Simulation summary

compound, symmetry, case, method, result, expt.
rocksalt barium oxide (BaO), -, -, "r2SCAN, harmonic, at constant volume", harmonic heat capacity CV at 298 K (r2SCAN) 47.0 J/(mol K), heat capacity 48 J/(mol K) (298 K)
Mg5NiIn, No. 123, -, PBEsol+DMFT, electronic specific heat coefficient 5.999 mJ/(mol K²), -
V4Ru5In, No. 123, -, r²SCAN, energy above the convex hull 6 meV/atom; atomization energy per atom 5.56 eV per atom; D(EF) 0.85 per eV per atom; unrenormalised electronic heat capacity coefficient 20.0 mJ/(mol K²); density 9.73 g/cm³, -
Sr3MgSn3, C2/m, -, r²SCAN, energy above the convex hull 26 meV/atom; atomization energy per atom 3.12 eV per atom; D(EF) 0.23 per eV per atom; unrenormalised electronic heat capacity coefficient 3.78 mJ/(mol K²); density 4.66 g/cm³; formation energy per atom including spin-orbit coupling -0.716 eV per atom, -
Ti2S, P63/mmc, on the lattice of Hf2S, PBEsol+DMFT, electronic specific heat coefficient 7.620 mJ/(mol K²), -
Pt31GeS32, No. 44, -, "a learned potential, harmonic, on a structure that the potential relaxed and DFT didn't", MLIP ratio of the top to the bottom of the first phonon gap (1 if gapless) 1.49; ZPE (MLIP) 47.7 meV/atom; vibrational entropy at 298 K from a machine-learning potential 1747 J/(mol K), -
La3Mg3Zn8, No. 71, -, r²SCAN, energy above the convex hull 6 meV/atom; atomization energy per atom 2.38 eV per atom; D(EF) 0.62 per eV per atom; unrenormalised electronic heat capacity coefficient 20.4 mJ/(mol K²); density 5.72 g/cm³, -
TiVN2, R-3m, "+2.4% uniaxial strain along [11-20], other dimensions held", PBEsol+DMFT, electronic specific heat coefficient 10.132 mJ/(mol K²), -
HfTiPd2Ge4, No. 99, -, PBEsol+DMFT, electronic specific heat coefficient 14.584 mJ/(mol K²), -
Na6WP4, No. 186, -, r²SCAN, heat capacity Cv at 50 K 69 J/(mol K); heat capacity Cv at 100 K 164 J/(mol K); heat capacity Cv at 200 K 233 J/(mol K); heat capacity Cv at 298 K 253 J/(mol K); heat capacity Cv at 600 K 268 J/(mol K); heat capacity Cv at 1000 K 273 J/(mol K), -
HoMnSi, No. 62, -, r²SCAN, energy above the convex hull 0.0 meV/atom; D(EF) 0.75 per eV per atom; unrenormalised electronic heat capacity coefficient 5.31 mJ/(mol K²); density 7.33 g/cm³; net non-4f magnetic moment 0.00 μB per formula unit, -
ScZr2N2, Immm, -, r²SCAN, energy above the convex hull 107 meV/atom; atomization energy per atom 6.60 eV per atom; D(EF) 0.57 per eV per atom; unrenormalised electronic heat capacity coefficient 6.75 mJ/(mol K²); density 5.84 g/cm³, -
Y6C2Se3S, No. 12, -, r²SCAN, energy above the convex hull 0.0 meV/atom; atomization energy per atom 5.91 eV per atom; D(EF) 0.33 per eV per atom; unrenormalised electronic heat capacity coefficient 9.2 mJ/(mol K²); density 5.44 g/cm³, -
Mo4CrMn3, No. 123, (001) in-plane biaxial strain of +1%, PBEsol+DMFT, electronic specific heat coefficient 93.28 mJ/(mol K²), -
TaTe2, Pnma, -, r2SCAN+rVV10, energy above the convex hull 22 meV/atom; atomization energy per atom 4.86 eV per atom; D(EF) 0.45 per eV per atom; unrenormalised electronic heat capacity coefficient 3.18 mJ/(mol K²); density 9.02 g/cm³; formation energy per atom including spin-orbit coupling -0.408 eV per atom, TaTe2 (phase not stated): density 9.4 g/cm³ (monoclinic)
Ti3V2C3N2, No. 139, -, PBEsol+DMFT, electronic specific heat coefficient 12.78 mJ/(mol K²), -